formula & symmetry & functional & result \\
\hline
C$_{9}$H$_{8}$N$_{4}$ & P4$_{2}$/n, no. 86 & r2SCAN+rVV10 & elastic constant (C16) -0.7 GPa \\
Mo2CrIr5 & Amm2 & r2SCAN & elastic constant (C11) 611 GPa; elastic constant (C12) 173 GPa; elastic constant (C13) 183 GPa; elastic constant (C22) 613 GPa; elastic constant (C23) 174 GPa; elastic constant (C33) 573 GPa \\
Sc4RhIr3 & I4/mmm & r2SCAN & elastic constant (C11) 275 GPa; elastic constant (C12) 114 GPa; elastic constant (C13) 132 GPa; elastic constant (C33) 253 GPa; elastic constant (C44) 80.5 GPa; elastic constant (C66) 61.0 GPa \\
Fe$_{2}$Ni$_{2}$Cu & C2/m, no. 12 & r2SCAN & elastic constant (C11) 302 GPa; elastic constant (C12) 174 GPa; elastic constant (C13) 108 GPa; elastic constant (C22) 232 GPa; elastic constant (C23) 143 GPa; elastic constant (C33) 291 GPa \\
Sc6GaTe5 & C2/m & r2SCAN+rVV10 & elastic constant (C11) 115 GPa; elastic constant (C12) 37.0 GPa; elastic constant (C13) 47.2 GPa; elastic constant (C22) 117 GPa; elastic constant (C23) 48.2 GPa; elastic constant (C33) 105 GPa \\
ScTiCoRu & P4mm, no. 99 & r2SCAN & elastic constant (C11) 309 GPa; elastic constant (C12) 78.3 GPa; elastic constant (C13) 80.5 GPa; elastic constant (C33) 288 GPa; elastic constant (C44) 68.9 GPa; elastic constant (C66) 70.0 GPa \\
Sc$_{4}$Rh$_{12}$P & Im$\bar{3}$m, no. 229 & r2SCAN & elastic constant (C11) 286 GPa; elastic constant (C12) 163 GPa; elastic constant (C44) 79.0 GPa \\
AgPbAsS$_{3}$ & P2$_{1}$/c, no. 14 & r2SCAN & elastic constant (C46) -2.8 GPa \\